DFT results

According to PET-OMat-S (machine-learned potential), Mn2IrPt in C2/m (remark: not the ground state) has a cell volume of 305.9 Å³, a number of atoms in the cell of 24 and a volume per atom of 12.75 Å³.

At the r2SCAN meta-GGA level, Mn4RuOsZn2C in Pmmm shows a cell volume of 115.6 Å³ and a number of formula units Z of 1.

At the BEEF-vdW level, LaRuC2 in Cmcm shows a cell volume (16 atoms) of 232.3 Å³.

At the HSE06+D3 level, C6H6O4 in P21 shows a cell volume of 305.6 Å³ and a number of formula units Z of 2.

At the r2SCAN meta-GGA level, La3SbAs2 in Immm shows a cell volume (Z = 2) of 379.5 Å³.

According to MACE-MPA-0 (machine-learned potential), Ti3Si in Pm-3n has a cell volume (8 atoms) of 121.0 Å³.

According to optPBE-vdW, Cu2CdSnSSe3 in Cm has a cell volume (16 atoms) of 398.5 Å³.

According to r2SCAN meta-GGA, Dy6ReO12 in P21/c has a cell volume of 506.2 Å³, a number of atoms in the cell of 38 and a volume per atom of 13.32 Å³.